With r2SCAN, we obtain for Cd2B2O5 in P-1 a unit cell volume of 210.8 Å³ and a number of atoms in the cell of 18.
Calculations on La2Y3Ta2O12 (lanthanum yttrium tantalum oxide) in C2/m with HSE06 yield a conventional cell volume (38 atoms) of 537.7 Å³ and a volume per atom of 14.15 Å³.
With WC, we obtain for MgHg3Se2Te2 in Cmm2 a unit-cell volume of 510.6 Å³, a number of formula units Z of 2 and a volume per atom of 31.91 Å³.
Calculations on Li3TaNb2Co3Al3 in Imm2 with r2SCAN+rVV10 yield a unit cell volume of 308.0 Å³ and a number of atoms in the cell of 24.
With PBE, we obtain for HfNbCN in R3m a volume of the unit cell (hexagonal axes) of 139.0 Å³, a number of formula units Z of 3 and a volume per atom of 11.59 Å³.
With r2SCAN, we obtain for MgBeSe2 (magnesium beryllium selenide) in Pna21 a cell volume (16 atoms) of 342.1 Å³ and a volume per atom of 21.38 Å³.
Calculations on the V-Pt-Al compound VPt2Al in Fm-3m with SCAN+rVV10 yield a unit-cell volume of 230.1 Å³, a number of atoms in the cell of 16 and a volume per atom of 14.38 Å³.
With rev-vdW-DF2, we obtain for AlBN2 in P-6m2 a unit cell volume of 53.07 Å³ and a number of atoms in the cell of 4.
With BLYP, we obtain for the Rh-Pt compound RhPt in P4/mmm a unit cell volume (2 atoms) of 31.54 Å³.
Calculations on the Mg-Ru-Sn compound Mg2Ru2Sn in P4/mbm with MACE-MPA-0 (machine-learned potential) yield a cell volume (Z = 2) of 183.1 Å³ and a volume per atom of 18.31 Å³.
Calculations on Mg3Cd3S5Se in P3m1 with PBE yield a volume of the conventional unit cell of 302.3 Å³ and a number of atoms in the cell of 12.
Calculations on NbNi in P4/mmm with WC yield a conventional cell volume of 27.67 Å³ and a number of formula units Z of 1.